Calculated properties

Calculations on Heusler Ni2ZrGa with r²SCAN yield an average Bader charge of Ni of -0.72 e, an average Bader charge of Zr of 1.54 e and an average Bader charge of Ga of -0.11 e. With LC-ωPBE, we obtain for Ag2HgSiS4 (Pmn2_1) a calculated smallest valence-to-conduction band gap at the same k-point of 6.764 eV. Calculations on the point defect O_P in SrCa4P8 (C2/m) (site 8j at 0.22 0.35 0.73) with r2SCAN with HSE06 band edges yield an ε(+1/−1) − E_v of 1.17 eV and an E_c − ε(+1/−1) of 0.70 eV. Calculations on Sr2MgRhO6 (I4/m) with r²SCAN yield a first moment of the normalized strontium partial phonon density of states of 122 cm-1, a first moment of the normalized magnesium partial phonon density of states of 336 cm-1, a first moment of the normalized rhodium partial phonon density of states of 275 cm-1 and a first moment of the normalized oxygen partial phonon density of states of 394 cm-1. Calculations on Ga3NP2 (C222) with r²SCAN yield a lowest zone-center optical phonon frequency (negative if imaginary) of 105.7 cm-1, a mean κ_lat (T = 300 K) of 47.32 W m⁻¹ K⁻¹ and an average lattice thermal conductivity of the isotopically pure crystal at 300 K of 48.81 W m⁻¹ K⁻¹. With r²SCAN, we obtain for Vac_Hf–Vac_O in ordered Hf0.5Zr0.5O2 (Pc) (an ordered alloy) (remark: the host may rearrange around v_Hf–v_O(+1); the host may rearrange around v_Hf(-1); v_Hf can rearrange into a lower defect) a binding energy E_b ((Vac_Hf-Vac_O)^{+1} formed from Vac_Hf^{-1} + Vac_O^{+2}, energy cost of separating the pair) of 1.62 eV. With PET-OMat-S (machine-learned potential), we obtain for HfZrSbAs (P-6m2) a lowest zone-center optical phonon frequency (negative if imaginary) of 73.72 cm-1. With r²SCAN, we obtain for Zr3O3N2 (Cmc2_1) a stiffness coefficient c44 of 88.0 GPa, a stiffness coefficient c55 of 88.1 GPa and a stiffness coefficient c66 of 32.7 GPa.